{"formula": "K₁₁InP₄O₁₆", "sg": "#1", "xc": "the Bethe-Salpeter equation (on r2SCAN's bands)", "lowest singlet exciton binding energy from the Bethe–Salpeter equation [eV]": 1.292, "exciton singlet–triplet splitting [meV]": 1627.1, "oscillator strength f of the lowest-energy bright exciton, maximized over light polarization [per nm³]": 3.6, "total oscillator strength of the lowest bright exciton [per nm³]": 1.20, "energy difference ΔE between the first non-dark singlet state and the lowest singlet state [meV]": 0.000, "E(first bright exciton) − E(S1) [meV]": 0.000}
{"formula": "In2GeS", "sg": "I-42d", "xc": "r2SCAN+rVV10", "effective mass of electrons [m_0]": 0.05}
{"formula": "Ba₃Ge₂P₄", "sg": "#15", "xc": "r2SCAN+rVV10", "DOS effective mass md* of the conduction band [m_0]": 0.61, "300 K effective density of conduction-band states NC [cm⁻³]": 1.2e+19, "energy separation between the two lowest conduction bands [eV]": 0.74, "effective hole mass [m_0]": 1.4, "density-of-states mass md* for holes [m_0]": 2.2, "valence band effective density of states Nv at room temperature [cm⁻³]": 8.2e+19}
{"formula": "Sr₃B₂S₆", "sg": "#15", "case": "temperature: 600 K", "xc": "r2SCAN", "median mean free path (MFP) of heat-conducting phonons [nm]": 8.2, "median speed of heat-carrying phonons [km/s]": 2.5, "median relaxation time of heat-carrying phonons [ps]": 3.0}
{"formula": "GaLi₃K₂O₄", "sg": "#14", "xc": "r2SCAN", "E_hull [meV atom⁻¹]": 0.0, "cohesive energy Ec [eV per atom]": 4.02, "ρ [g/cm³]": 3.16}
{"formula": "AlBaH₄I", "sg": "#12", "xc": "r2SCAN", "iodine 5p occupation number per atom": 5.7, "centroid of the occupied I 5p PDOS (E_VBM = 0) [eV]": -0.85}
{"formula": "C₁₄H₈N₆S₂", "sg": "#2", "xc": "r2SCAN+rVV10", "E_hull [meV atom⁻¹]": 266, "cohesive energy Ec [eV per atom]": 5.27, "ρ [g/cm³]": 1.68}
{"formula": "Ge7Si25", "sg": "P1", "xc": "HSE06+SOC", "600 K thermoelectric power (TEP) without doping [μV/K]": -109, "900 K thermoelectric power (TEP) without doping [μV/K]": -38}